DFT results

LaFe2AmO6 (Pmn2_1, no. 31) by r2SCAN+U -> energy above the hull (EAH) 12 meV/atom, crystallographic density D_x 8.14 g/cm³, formation energy per atom including spin-orbit coupling -2.707 eV per atom
Ca2GaTaO6 (C2/m, no. 12) by r2SCAN -> energy above the hull (EAH) 15 meV/atom, cohesive energy E_c 6.23 eV per atom, crystallographic density D_x 6.14 g/cm³, formation energy per atom including spin-orbit coupling -3.031 eV per atom
LiCuThS3 (Cmcm, no. 63) by r2SCAN -> energy above the hull (EAH) 70 meV/atom, cohesive energy E_c 4.92 eV per atom, crystallographic density D_x 5.17 g/cm³, formation energy per atom including spin-orbit coupling -1.539 eV per atom
Zr2Pd2AlBi (I-42d, no. 122) by r2SCAN -> energy above the hull (EAH) 13 meV/atom, cohesive energy E_c 4.96 eV per atom, crystallographic density D_x 8.23 g/cm³, formation energy per atom including spin-orbit coupling -0.695 eV per atom